DFT results

Q: What does r2SCAN+rVV10 give for P6/mmm YSi2(10-10) on P4/nmm ZrS(001)?
A: The ideal work of separation is 0.65 J m⁻², the smallest cross-interface atomic separation is 2.79 Å and the contact potential difference Φ(YSi$_{2}$) − Φ(ZrS) is 1.21 eV.

Q: What does r2SCAN+rVV10 give for Fm-3m Pd(111) on P21/c MoO2(010)?
A: The ideal work of separation is 1.77 J m⁻², the smallest cross-interface atomic separation is 1.99 Å and the contact potential difference Φ(Pd) − Φ(MoO$_{2}$) is -0.824 eV.

Task: estimate the r2SCAN+rVV10 result for Cu(001)/NaCl(001) (rock salt structure) (remark: this method failed a lab check: a work of adhesion's change between two substrates).
Answer: ideal work of separation 0.410 J m⁻², work of adhesion (capped at twice the metal surface energy) 0.406 J m⁻² and equilibrium wetting angle θ$_{eq}$ 143 °

Q: What does r2SCAN+rVV10 give for CoAl(110)/MgB$_{2}$(10−11) (aluminium diboride structure)?
A: The ideal work of separation is 3.06 J m⁻², the work of adhesion (capped at twice the metal surface energy) is 3.06 J m⁻², the equilibrium wetting angle θ$_{eq}$ is 82 ° and the interfacial distance is 1.72 Å.

Q: What does r2SCAN+rVV10 give for Nb$_{3}$Se$_{4}$(11-20) grown on InGaO$_{3}$(0001) (remark: this method failed a lab check: work of separation)?
A: The ideal work of separation is 1.28 J m⁻².

Q: What does r2SCAN+rVV10 give for InPO$_{4}$(011) grown on polar orthorhombic ZrO$_{2}$(100)?
A: The ideal work of separation is 1.36 J m⁻², the smallest cross-interface atomic separation is 2.13 Å and the interface dipole Δ is 0.11 eV.

Q: What does r2SCAN+rVV10 give for K$_{2}$Se(110) grown on Bi$_{2}$Al$_{4}$O$_{9}$(001)?
A: The ideal work of separation is 0.41 J m⁻², the smallest cross-interface atomic separation is 2.59 Å and the interface dipole Δ is -0.38 eV.

Q: What does r2SCAN+rVV10 give for Ni(001) on N-ended TaN(11−21) (ε-TaN structure)?
A: The ideal work of separation is 3.41 J m⁻², the work of adhesion (capped at twice the metal surface energy) is 3.41 J m⁻², the equilibrium wetting angle θ$_{eq}$ is 80 ° and the interfacial distance is 1.42 Å.

Q: What does r2SCAN+rVV10 give for I4/mmm Mn2Au(110) on C2/m In2Si2O7(010) (remark: this method failed a lab check: work of separation)?
A: The ideal work of separation is 2.12 J m⁻².

Q: What does r2SCAN+rVV10 give for TiO$_{2}$(101) [I4$_{1}$/amd] grown on PbSe(110)?
A: The ideal work of separation is 0.40 J m⁻², the smallest cross-interface atomic separation is 2.53 Å and the interface dipole Δ is 0.53 eV.

Q: What does r2SCAN+rVV10 give for YCo$_{5}$(11-21) grown on RbCaF$_{3}$(100) (remark: this method failed a lab check: work of separation)?
A: The ideal work of separation is 1.03 J m⁻².

Task: estimate the r2SCAN+rVV10 result for Pm-3m YPd3(100) on P-3m1 AgScSe2(0001) (remark: this method failed a lab check: work of separation).
Answer: ideal work of separation 1.62 J m⁻²

Q: What does r2SCAN+rVV10 give for fcc Co(100) grown on ScF$_{3}$(100) (remark: this method failed a lab check: work of separation)?
A: The ideal work of separation is 0.52 J m⁻².

Q: What does r2SCAN+rVV10 give for GaAs(100) grown on LaCuO$_{2}$(01-12)?
A: The ideal work of separation is 0.780 J m⁻², the smallest cross-interface atomic separation is 2.00 Å and the interface dipole Δ is 1.31 eV.

Task: estimate the r2SCAN+rVV10 result for NaBr(100) grown on CuInSe$_{2}$(110), fit 3.
Answer: ideal work of separation 0.198 J m⁻², smallest cross-interface atomic separation 2.84 Å and interface dipole Δ -0.781 eV

Task: estimate the r2SCAN+rVV10 result for PtCoO$_{2}$(0001) grown on Co$_{3}$O$_{4}$(111) (remark: this method failed a lab check: work of separation).
Answer: ideal work of separation 3.55 J m⁻²